Computed values

Mg₃ZnO₄ [P4/mmm], F substitutional on O (FO), 2g site at (0, 0, 0.25), under growth conditions most favorable to the defect
functional: r2SCAN with HSE06 band edges
defect formation energy E^f for a mid-gap Fermi level: 0.46 eV

PtSi3P2 [P1], Ge on P's site, site 1a at 0.44 0.68 0.33, in the growth that favours it most
functional: r2SCAN with HSE06 band edges
defect formation energy E^f for a mid-gap Fermi level: 0.51 eV

X1 phase Y₂SiO₅, Mg substitutional on Y (MgY), 4e site at (0.03, 0.13, 0.23), most favorable growth conditions for the defect
functional: r2SCAN with HSE06 band edges
remark: further charges may be stable
defect formation energy E^f for a mid-gap Fermi level: 0.07 eV

HgGa₄Sb₄Te [R3m], Sb-on-Te antisite defect (SbTe), Δμ at the growth limit of lowest defect ΔH_f
functional: r2SCAN+rVV10 with HSE06 band edges
defect formation energy E^f for a mid-gap Fermi level: 0.48 eV

Ca₃Cu₂Zn₂As₄ [P3̄m1], vanadium substitutional on Zn, Δμ at the growth limit of lowest defect ΔH_f
functional: r2SCAN with HSE06 band edges
defect formation energy E^f for a mid-gap Fermi level: 0.61 eV

Pb3ZrTi2O9 [Cm], Zr vacancy, in the growth that favours it most
functional: r2SCAN with HSE06 band edges
defect formation energy E^f for a mid-gap Fermi level: -0.06 eV

zinc-blende GaAs [F-43m], H on As's site, in the growth that favours it most
functional: r2SCAN with HSE06 band edges
defect formation energy E^f for a mid-gap Fermi level: 3.04 eV

SrLaMgTaO₆ [Pc], interstitial H (Hᵢ), Δμ at the growth limit of lowest defect ΔH_f
functional: r2SCAN with HSE06 band edges
defect formation energy E^f for a mid-gap Fermi level: 1.24 eV

2H-WS₂, Si substitutional on S (SiS), Δμ at the growth limit of lowest defect ΔH_f
functional: r2SCAN+rVV10 with HSE06 band edges
defect formation energy E^f for a mid-gap Fermi level: 2.48 eV

CuGa₂AsS₂ [I4̄m2], Co substitutional on Cu (CoCu), Δμ at the growth limit of lowest defect ΔH_f
functional: r2SCAN with HSE06 band edges
remark: further charges may be stable
defect formation energy E^f for a mid-gap Fermi level: -0.10 eV

ilmenite-type ZnTiO₃, Ce substitutional on Zn (CeZn), Δμ at the growth limit of lowest defect ΔH_f
functional: r2SCAN with HSE06 band edges
defect formation energy E^f for a mid-gap Fermi level: -0.26 eV

alpha-NdB₃O₆, B vacancy (VB), 4e site at (0, 0.78, 0.25), most favorable growth conditions for the defect
functional: r2SCAN with HSE06 band edges
defect formation energy E^f for a mid-gap Fermi level: 0.81 eV

SrMgSbF [P4/nmm], Nd on Sr's site, in the growth that favours it most
functional: r2SCAN with HSE06 band edges
remark: further charges may be stable
defect formation energy E^f for a mid-gap Fermi level: 0.44 eV

SnTe₃O₈ [Ia3̄], interstitial O (Oᵢ), Δμ at the growth limit of lowest defect ΔH_f
functional: r2SCAN with HSE06 band edges
defect formation energy E^f for a mid-gap Fermi level: 2.14 eV

low-temperature La₂WO₆, Ho substitutional on La (HoLa), at (0.07, 0.08, 0.92) on Wyckoff site 4a, growth optimized to form this defect
functional: r2SCAN with HSE06 band edges
remark: further charges may be stable
defect formation energy E^f for a mid-gap Fermi level: 0.33 eV

Be2GeSiP4 [I-4], Li on Be's site, site 2c at 0 0.5 0.25, in the growth that favours it most
functional: r2SCAN with HSE06 band edges
defect formation energy E^f for a mid-gap Fermi level: 1.05 eV

Ag₂InGaTe₄ [I4̄], Eu substitutional on Ag (EuAg), Wyckoff 2c, x = 0, y = 0.5, z = 0.25, in the chemical potential limit that most favors the defect
functional: r2SCAN+rVV10 with HSE06 band edges
remark: further charges may be stable
defect formation energy E^f for a mid-gap Fermi level: 1.36 eV

MgCd₄S₅ [R3m], F substitutional on S (FS), at (0, 0, 0.35) on Wyckoff site 3a, growth optimized to form this defect
functional: r2SCAN+rVV10 with HSE06 band edges
defect formation energy E^f for a mid-gap Fermi level: 1.34 eV

Mg₃ZnS₄ [P4̄3m], interstitial Mg (Mgᵢ), Δμ at the growth limit of lowest defect ΔH_f
functional: r2SCAN with HSE06 band edges
remark: further charges may be stable
defect formation energy E^f for a mid-gap Fermi level: 1.46 eV

SrCa₄O₅ [C2/m], Ca-on-Sr antisite defect (CaSr), Δμ at the growth limit of lowest defect ΔH_f
functional: r2SCAN with HSE06 band edges
remark: Its formation energy is below zero at every Fermi level, so either the crystal takes up this defect in bulk, or a competing phase that would limit it isn't listed
defect formation energy E^f for a mid-gap Fermi level: -0.13 eV

PbTiO₃ [C2/c], Ti vacancy (VTi), 4e site at (0, 0.7, 0.25), most favorable growth conditions for the defect
functional: r2SCAN with HSE06 band edges
defect formation energy E^f for a mid-gap Fermi level: 1.56 eV

two-layer pseudowollastonite (CaSiO₃), interstitial Si (Siᵢ), Δμ at the growth limit of lowest defect ΔH_f
functional: r2SCAN with HSE06 band edges
remark: further charges may be stable
defect formation energy E^f for a mid-gap Fermi level: 2.17 eV

BaTaF₇ [Pa3̄], Mo substitutional on Ta (MoTa), Δμ at the growth limit of lowest defect ΔH_f
functional: r2SCAN with HSE06 band edges
remark: Its formation energy is below zero at every Fermi level, so either the crystal takes up this defect in bulk, or a competing phase that would limit it isn't listed
defect formation energy E^f for a mid-gap Fermi level: -0.18 eV

AgMg2GaS4 [I-42m], Li on Mg's site, in the growth that favours it most
functional: r2SCAN with HSE06 band edges
remark: further charges may be stable
defect formation energy E^f for a mid-gap Fermi level: 0.14 eV

MgSnN2 [I-42d], C on N's site, in equilibrium with the phases into which the crystal would decompose
functional: r2SCAN with HSE06 band edges
defect formation energy E^f for a mid-gap Fermi level: 4.33 eV

BaAgScS3 [Pnma], La on Ba's site, in the growth that favours it most
functional: r2SCAN with HSE06 band edges
defect formation energy E^f for a mid-gap Fermi level: 1.13 eV

Be4Te3Se [P-4m2], Te vacancy, site 2f at 0.5 0.5 0.26, in the growth that favours it most
functional: r2SCAN with HSE06 band edges
remark: further charges may be stable
defect formation energy E^f for a mid-gap Fermi level: 3.64 eV

MgZnSeS [R3m], Al substitutional on Mg (AlMg), Δμ at the growth limit of lowest defect ΔH_f
functional: r2SCAN with HSE06 band edges
defect formation energy E^f for a mid-gap Fermi level: -0.29 eV

Sr2Ge3O8 [C2/m], interstitial H, in the growth that favours it most
functional: r2SCAN with HSE06 band edges
defect formation energy E^f for a mid-gap Fermi level: 0.37 eV

LaY7O12 [C2/c], Y on La's site, in the growth that favours it most
functional: r2SCAN with HSE06 band edges
remark: Its formation energy is below zero at every Fermi level, so either the crystal takes up this defect in bulk, or a competing phase that would limit it isn't listed
defect formation energy E^f for a mid-gap Fermi level: -0.21 eV

SbAsTeSe₂ [R3m], N substitutional on Se (NSe), at (0, 0, 0.39) on Wyckoff site 3a, growth optimized to form this defect
functional: r2SCAN+rVV10 with HSE06 band edges
defect formation energy E^f for a mid-gap Fermi level: 2.61 eV

Bi₂TeS₂ [R3m], interstitial S (Sᵢ), Δμ at the growth limit of lowest defect ΔH_f
functional: r2SCAN+rVV10 with HSE06 band edges
remark: further charges may be stable
defect formation energy E^f for a mid-gap Fermi level: 1.33 eV